Calculated properties

Calculations on the (011) surface of Y3InO in Ama2 (ending in Y over In) with r2SCAN+rVV10 yield a mean surface energy of 1.21 J/m² and a mean tensile surface stress averaged over directions of 0.6 N/m.